| Formula | Symmetry | Functional | Result |
|---|---|---|---|
| Sc2Rh3Sn2 | R3m | r2SCAN meta-GGA | volume of the unit cell (hexagonal axes, 21 atoms) 382.0 Å³ |
| ordered LuGa0.5Al0.5O3 | R3 | SevenNet-0 (machine-learned potential) | unit cell volume (hexagonal axes, 30 atoms) 329.8 Å³ |